{"compound": "AlRhSe3", "space_group": "Pnma", "method": "r²SCAN shifted to the HSE06 gap", "computed excess of the optical onset over the energy gap [eV]": 0.22, "direct optical absorption onset E_onset at 10 μm⁻¹ [eV]": 2.50, "α at 589 nm (direct transitions only) [per μm]": 0.00, "ideal solar conversion efficiency of a 0.5 micron thick PV cell without phonon-assisted absorption [%]": 15.3}
{"compound": "Mn2N5Ti3", "space_group": "I4/mmm", "method": "r²SCAN", "cell volume per atom [Å³ per atom]": 9}
{"compound": "Sc2Sn2O7/4H-SiC interface", "method": "r²SCAN with hybrid band edges", "remark": "a learned potential made the glass; this method failed a lab check: barrier for electrons", "conduction band offset Ec(Sc2Sn2O7) − Ec(4H-SiC) [eV]": -1.06}
{"compound": "LaRhSn5", "space_group": "P4/mmm", "system": "Ga dopant on a Sn site (11-fold site), substituted fraction x = 1/20", "method": "GGA-PBEsol", "ΔE_sub [eV]": -0.1}
{"compound": "Si31.1Ba2.2B1.9La1.9O49.1N13.9 glass", "method": "r²SCAN+rVV10", "remark": "a learned potential made the glass; this method failed its lab check; its conductivities tend to be low", "Allen–Feldman (AF) thermal conductivity at T = 300 K [W/(m·K)]": 0.794, "thermal diffusivity at 300 K [mm²/s]": 0.448}
{"compound": "CuScZrSe4", "space_group": "Imma", "method": "r²SCAN", "phonon free energy at 50 K [meV/atom]": 27, "phonon free energy at 100 K [meV/atom]": 23, "phonon free energy at 200 K [meV/atom]": 2, "phonon free energy at 298 K [meV/atom]": -30, "phonon free energy at 600 K [meV/atom]": -171, "phonon free energy at 1000 K [meV/atom]": -419}
{"compound": "Mo2P2Sb3", "space_group": "P4/mmm", "method": "r²SCAN+rVV10", "cell volume per atom [Å³ per atom]": 20}
{"compound": "AgBi6Pt", "space_group": "R-3", "method": "r²SCAN+rVV10", "occupation n_5d per Pt atom": 9.0, "centre of gravity of the occupied Pt 5d states with respect to the Fermi energy [eV]": -3.52, "occupation n_4d per Ag atom": 9.8, "centre of gravity of the occupied Ag 4d states with respect to the Fermi energy [eV]": -5.22, "occupation n_6s per Bi atom": 1.9, "centre of gravity of the occupied Bi 6s states with respect to the Fermi energy [eV]": -10.91}
{"compound": "Ba3Ca2S6Sr", "space_group": "C2/m", "method": "r²SCAN+rVV10 shifted to the HSE06 gap", "direct optical absorption onset E_onset at 1 μm⁻¹ [eV]": 3.49, "computed excess of the optical onset over the energy gap [eV]": 0.41, "direct optical absorption onset E_onset at 10 μm⁻¹ [eV]": 3.69, "α at 589 nm (direct transitions only) [per μm]": 0.00, "ideal solar conversion efficiency of a 0.5 micron thick PV cell without phonon-assisted absorption [%]": 1.1}
{"compound": "CdRhRuSn", "space_group": "F-43m", "method": "rev-vdW-DF2", "N(E) within ~0.2 eV of EF [states/eV per atom]": 0.364, "Fermi-surface average of vF [10⁵ m/s]": 6.407, "GH [GPa]": 73.69, "isotropic Young's modulus in the Voigt–Reuss–Hill (VRH) scheme [GPa]": 193.8, "elastic stiffness c11 [GPa]": 252.2, "elastic stiffness c12 [GPa]": 135.7}
{"compound": "h-FeO3Sc", "method": "r²SCAN+U", "conduction-band effective mass [m₀]": 6.60}
{"compound": "AuInPdTi", "space_group": "F-43m", "method": "GGA-PBEsol", "lowest optical phonon frequency at Γ (imaginary shown as negative) [cm⁻¹]": 84.44}
{"compound": "AlNi5", "space_group": "Cmmm", "method": "r²SCAN", "orbital-resolved DOS at EF for Ni 3d (eV⁻¹ per Ni atom)": 0.68, "orbital-resolved DOS at EF for Al 3p (eV⁻¹ per Al atom)": 0.15}
{"compound": "CuGeLiMgSTe3", "space_group": "P1", "method": "LMBJ", "computed lowest direct bandgap [eV]": 1.091}
{"compound": "AlSbSe3", "space_group": "Cmc21", "method": "r²SCAN+rVV10", "remark": "without LO-TO splitting", "highest phonon wavenumber at q = 0 (without LO–TO splitting) [cm⁻¹]": 408}
{"compound": "NbPt2W", "space_group": "Cmmm", "method": "HSE06", "remark": "doubtful: it includes the strain energy of another functional's geometry", "enthalpy of formation [eV/atom]": -0.5}
{"compound": "Cr3Ti(PO4)6", "space_group": "P1", "method": "r²SCAN+U", "elastic modulus c24 [GPa]": 5.9, "elastic modulus c25 [GPa]": -6.6, "elastic modulus c26 [GPa]": -1.5, "elastic modulus c34 [GPa]": 2.9, "elastic modulus c35 [GPa]": -2.4, "elastic modulus c36 [GPa]": 2.2}
{"compound": "F6HfIn", "space_group": "Fm-3m", "method": "r²SCAN", "largest on-site spin moment (sphere-integrated) [μB]": 0.24}
{"compound": "GeLi2MoN4", "space_group": "I-4", "method": "HSE06", "unit cell dimension a [angstrom]": 4.687, "c [angstrom]": 8.589, "ρ [g/cm3]": 4.198, "avg. NN distance rNN [angstrom]": 1.912, "minimum first-shell coordination distance d_min of Ge [angstrom]": 1.848, "longest Ge–neighbour distance in the first coordination sphere [angstrom]": 1.848}
{"compound": "AgGa2W", "space_group": "P4/mmm", "method": "PET-OMAD-S (machine-learned potential)", "cell volume per atom [Å³ per atom]": 15}
{"compound": "AsLa7N5", "space_group": "Cmcm", "method": "r²SCAN", "main component Vzz of the EFG tensor at As [×10²¹ V/m²]": -5.91, "electric field gradient asymmetry η at the arsenic nucleus": 0.25, "absolute value of the nuclear quadrupole coupling constant of arsenic [MHz]": 44.4, "highest ν_NQR(As) [MHz]": 22.5}
{"compound": "KO12Sb3Zn4", "space_group": "R3", "method": "GW (G₀W₀@r²SCAN)", "computed direct band gap [eV]": 4.49, "quasiparticle renormalization factor Z at the VBM": 0.77, "renormalisation factor Z at the conduction-band minimum": 0.83, "computed band gap with SOC [eV]": 4.28, "computed direct gap Eg,dir with spin-orbit coupling included [eV]": 4.49}
{"compound": "PRh2Sn", "space_group": "Pmmn", "method": "r²SCAN", "shear modulus of elasticity [GPa]": 54.6, "elastic modulus [GPa]": 148, "Poisson's ratio (μ)": 0.35, "ρ [g/cm3]": 9.00, "bulk modulus B [GPa]": 166, "universal elastic anisotropy index": 0.57}
{"compound": "Cl6Li2U", "space_group": "P-31c", "method": "r²SCAN+rVV10", "computed direct band gap [eV]": 1.10}
{"compound": "Ra2PbCeO6", "space_group": "R-3", "method": "r²SCAN shifted to the HSE06 gap", "refractive index n (λ → ∞)": 2.13, "electronic part of the relative permittivity (εel)": 4.56, "optical constant n at 589 nm": 2.21, "birefringence in the long-wavelength limit": 0.006, "Δn(589 nm)": 0.006, "νd": 20}
{"compound": "Fm-3m Ni(100) on P6/mmm YSi2(10-10)", "method": "r²SCAN+rVV10", "work per unit area to separate the interface into two free surfaces [J/m2]": 4.14, "smallest cross-interface atomic separation [angstrom]": 2.15, "ΔΦ (Ni relative to YSi2) [eV]": 0.38}
{"compound": "Al3Cu7Ru2", "space_group": "I-4m2", "system": "+2% equibiaxial strain in (001)", "method": "r²SCAN", "N(E) within ~0.4 eV of EF [states/eV per atom]": 0.390, "electron spin polarization in an energy window around EF [%]": -9.03, "max. atomic spin moment ms [μB]": 0.715, "ΔE vs. the undeformed cell [meV/atom]": 2.001, "⟨σ∥⟩ (tension positive) [GPa]": 1.273}
{"compound": "Ba3Li2Pb5", "space_group": "P4/mbm", "method": "r²SCAN", "total magnetic moment per atom [μB per atom]": 0.0}
{"compound": "CeCoPa2O8", "space_group": "P2/m", "method": "r²SCAN+U", "mean atoms-in-molecules (AIM) basin volume for Ce [Å^3]": 14.6, "mean atoms-in-molecules (AIM) basin volume for Co [Å^3]": 10.2, "mean atoms-in-molecules (AIM) basin volume for Pa [Å^3]": 14.9, "mean atoms-in-molecules (AIM) basin volume for O [Å^3]": 12.2}
{"compound": "3c-Fe7Se8", "method": "r²SCAN", "distance between the nearest iron and selenium atoms [angstrom]": 2.46}
{"compound": "Na3Nd(BO3)2", "space_group": "P21/c", "method": "r²SCAN", "Fröhlich coupling constant α for electrons": 3.37, "binding energy of the electron polaron [meV]": 176, "polaron-renormalized electron effective mass [m₀]": 1.1, "mean LO phonon frequency ωLO [meV]": 50}
{"compound": "chalcopyrite CuAlSe2", "space_group": "I-42d", "system": "neutral Al vacancy, Al-rich", "method": "r²SCAN", "formation energy of the unrelaxed defect [eV]": 3.95}